First-principles data

r2SCAN meta-GGA run on VTi2C3 in Immm, #71 finished: unit cell volume = 116.2 Å³, number of formula units Z = 2
DFT (PBEsol) run on Ga3Cu2Sc in P6/mmm, #191 finished: unit cell volume = 90.80 Å³, number of atoms in the cell = 6, volume per atom = 15.13 Å³